Simulation summary

formula  symmetry  functional  result
orthorhombic Mg2ZnSnF8  Cmmm, no. 65  r²SCAN  volume of the unit cell (24 atoms) 309.6 Å³; volume per atom 12.90 Å³
TlSe-type TlInTe2  -  r2SCAN+rVV10  unit cell volume (Z = 4) 527.5 Å³
Ni3CoTe8  P2/m  r²SCAN  unit-cell volume 277.3 Å³; number of atoms in the cell 12; volume per atom 23.11 Å³
orthorhombic Sn4SSeTe2  Pmm2, no. 25  PBE  volume of the unit cell 239.0 Å³; number of formula units Z 1
tetragonal Pb4CdTe5  I4/m, no. 87  PET-OMat-S (machine-learned potential)  unit-cell volume (Z = 2) 682.5 Å³; volume per atom 34.12 Å³
Sr4CaZn  P4/mmm  optPBE-vdW  volume of the conventional unit cell 260.0 Å³; number of formula units Z 1; volume per atom 43.34 Å³
In4AlN5  R3m  HISS  unit-cell volume (hexagonal axes) 424.2 Å³; number of atoms in the cell 30
rhombohedral TiTa4S10  R3m, no. 160  r²SCAN  conventional cell volume (hexagonal axes) 924.8 Å³; number of atoms in the cell 45
orthorhombic CuBiH4  Cmmm, no. 65  PBE  unit cell volume 138.7 Å³; number of atoms in the cell 12
monoclinic RuNi3N  C2/m, no. 12  PBE  volume of the unit cell 216.4 Å³; number of formula units Z 4
orthorhombic InAlSb2  Pmn21, no. 31  LDA  volume of the conventional unit cell 246.8 Å³; number of formula units Z 2
Sc2SnSe  R-3m  PBEsol  conventional cell volume (hexagonal axes, 12 atoms) 259.5 Å³